Computed values

When orthorhombic ErNiGe3 (erbium nickel germanide) [Cmmm, No. 65] is calculated with r2SCAN, the crystal density is 8.39 g/cm3, the decomposition energy (negative if stable) is -9 meV/atom and the Fermi-level density of states is 0.24 per eV per atom.